[r2SCAN] NbFeSn2 (I4mm): nearest-neighbour Nb–Fe distance = 2.67 Å, nearest-neighbour Fe–Sn distance = 2.73 Å, NN Sn–Sn separation = 2.91 Å
[r2SCAN+rVV10] CaEuSb (I4/mmm): nearest-neighbour Eu–Sb distance = 3.28 Å, nearest-neighbour Ca–Sb distance = 3.29 Å
[r2SCAN] tristrontium dinitride (R-3): nearest-neighbour Sr–N distance = 2.55 Å
[r2SCAN+rVV10] RbAgMgS2 (Cmme): nearest-neighbour Ag–S distance = 2.36 Å, nearest-neighbour Mg–S distance = 2.46 Å, nearest-neighbour Rb–S distance = 3.42 Å
[r2SCAN] Zr2TiPt9 (P4/mmm): NN Pt–Pt separation = 2.77 Å, nearest-neighbour Ti–Pt distance = 2.77 Å, nearest-neighbour Zr–Pt distance = 2.82 Å
[r2SCAN] Sc3Mg5 (Cmmm): nearest-neighbour Sc–Mg distance = 3.08 Å, NN Mg–Mg separation = 3.11 Å
[r2SCAN] Y2CuPdO6 (P21/c): nearest-neighbour Cu–O distance = 1.92 Å, nearest-neighbour Pd–O distance = 2.01 Å, nearest-neighbour Y–O distance = 2.26 Å
[r2SCAN] Hf3Ni2Zn3 (P-62m): nearest-neighbour Hf–Ni distance = 2.62 Å, nearest-neighbour Ni–Zn distance = 2.64 Å